Computed values

Q: What does HSE06 hybrid DFT give for O9RuS3 (space group Cc)?
A: The calculated bandgap is 2.8 eV.

Task: estimate the r2SCAN+rVV10 result for Br6InNaSn2 (space group P1).
Answer: calculated bandgap 2.7 eV